TlIn2TiI6 in P1
functional: r²SCAN+U+rVV10
cell volume V (Z = 1): 412.1 Å³

orthorhombic TaCu2TlS4 in Ama2, #40
functional: DFT (r2SCAN)
volume of the unit cell (Z = 4): 753.3 Å³

tetragonal Sn2GeSi in I-42d, #122
functional: hybrid DFT (HSE06)
unit cell volume: 446.6 Å³
number of formula units Z: 4
volume per atom: 27.91 Å³

monoclinic Ag10Mn in C2/m, #12
functional: PET-OMat-S (machine-learned potential)
unit cell volume: 387.2 Å³
number of atoms in the cell: 22

cubic STO
functional: PBE+U
cell volume (5 atoms): 62.22 Å³

trigonal IrAsI in P3m1, #156
functional: optB88-vdW
volume of the conventional unit cell: 73.81 Å³
number of atoms in the cell: 3

SnSi2O6 in C2
functional: PET-MAD-S 1.6 (machine-learned potential)
unit-cell volume: 256.7 Å³
number of formula units Z: 2

PdTi2O6 in P42/mnm
functional: DFT (r2SCAN)
conventional cell volume: 189.4 Å³
number of formula units Z: 2
volume per atom: 10.52 Å³

orthorhombic RhGdTe in Pnma, #62
functional: DFT (r2SCAN)
cell volume V (12 atoms): 262.8 Å³
volume per atom: 21.90 Å³

Sr3Pb5O8 in I4mm
functional: SevenNet-l3i5 (machine-learned potential)
conventional cell volume: 641.5 Å³
number of atoms in the cell: 32

trigonal Ga3InTe4 in P3m1, #156
functional: r²SCAN+D3(BJ)
conventional cell volume (16 atoms): 506.9 Å³

Sb2Se3 in R-3c
functional: DFT (r2SCAN)
unit-cell volume (hexagonal axes): 934.1 Å³
number of atoms in the cell: 30

cubic Tl3Gd in Pm-3m, #221
functional: DFT (r2SCAN)
unit cell volume (4 atoms): 107.1 Å³

Al2PSb in Cm
functional: PET-OMAD-S (machine-learned potential)
unit cell volume (16 atoms): 389.4 Å³

Ga2AlSb2As in P3m1
functional: PET-OMat-S (machine-learned potential)
unit cell volume: 166.5 Å³
number of formula units Z: 1

tetragonal W5Nb4 in I4/mmm, #139
functional: DFT (r2SCAN)
unit-cell volume: 300.1 Å³
number of atoms in the cell: 18

smithsonite (zinc carbonate) in R-3c, #167
functional: DFT (PBEsol)
unit-cell volume (hexagonal axes, 30 atoms): 280.0 Å³

triclinic Ag2B2SSe3 in P1, #1
functional: PET-OMAD-S (machine-learned potential)
unit cell volume: 283.9 Å³
number of formula units Z: 2

tetragonal SnBe3Cd16S20 in I-4, #82
functional: r²SCANh
conventional cell volume (80 atoms): 1883 Å³

monoclinic Pt4SiGe3 in Cm, #8
functional: DFT (PBEsol)
cell volume V: 269.0 Å³
number of formula units Z: 2

YZn3Cu2 in Cmmm
functional: r²SCAN+rVV10
volume of the unit cell (12 atoms): 186.0 Å³

monoclinic ScBaRbGe2O7 in P21/m, #11
functional: DFT (r2SCAN)
unit cell volume (Z = 2): 362.9 Å³

δ-titanium hydride in Fm-3m, #225
functional: DFT (r2SCAN)
unit cell volume: 85.45 Å³
number of atoms in the cell: 12

trigonal Ni15Ge2O19 in P-31m, #162
functional: r²SCAN+U
unit cell volume: 391.3 Å³
number of atoms in the cell: 36